Computed values

crystal; space group; system; method; remark; result
In2GaAlSb2As2; Cm; superlattice with a 2 + 2 repeat; r2SCAN meta-GGA; -; calculated energy gap 0.33 eV
vacancy-ordered double perovskite Cs2HfBr6; -; -; GW (G0W0 from r2SCAN); -; calculated energy gap 5.80 eV
ordered Mg0.5Hg0.5I; R-3m; -; HSE06 hybrid DFT; -; V/N 46.1 Å^3/atom
Mn3WO6; R-3; transition: either; HSE06 fit to orders; -; Curie–Weiss temperature Θ_CW from a spin-model fit to HSE06 energies of magnetic orders -113 K
Cs6Fe3Br14; P1; -; r2SCAN+U+rVV10; -; μ_0M_s 0.052 T
BaMgInGa2; F222; -; PET-OMat-S (machine-learned potential); without LO-TO splitting; highest Γ-point phonon frequency 217 cm⁻¹
SrMn2P2; P-3m1; -; HSE06 hybrid DFT; -; calculated energy gap 0.80 eV
CsAcMnTe3; P21/m; -; r2SCAN+rVV10 shifted to the HSE06 gap; -; "n_∞ 2.33; clamped-ion dielectric permittivity ε(∞) 5.41; optical constant n at 589 nm 2.55; static electronic birefringence 0.143; birefringence at a wavelength of 589 nm 0.233; absorption threshold for vertical transitions at α = 1 μm⁻¹ 2.73 eV"
Gd2V2O7; P-1; -; HSE06 hybrid DFT; -; "clamped-ion dielectric permittivity ε(∞) 4.28; RI 2.07; Δn 0.098; normal-incidence reflectance below the band gap 0.121; α_el 17.8 Å³ per formula unit"
Li2PdP4O12; P-1; -; r2SCAN meta-GGA; -; "density-of-states mass of conduction electrons 21 mₑ; effective density of states in the conduction band at 300 K 2.4e+21 cm⁻³; energy offset of the second conduction band from the first 2.83 eV; hole mass 11 mₑ; valence band DOS mass 11 mₑ; effective DOS N_v (T = 300 K) 9.3e+20 cm⁻³"
Mg2ZnO3; Immm; -; r2SCAN meta-GGA; -; formation energy from the elements -2.50 eV atom⁻¹
Fe2GeI8; C2/m; -; HSE06 hybrid DFT; -; "largest absolute integrated magnetization in any Fe atomic sphere 3.85 Bohr magnetons; largest absolute integrated magnetization in any I atomic sphere 0.15 Bohr magnetons"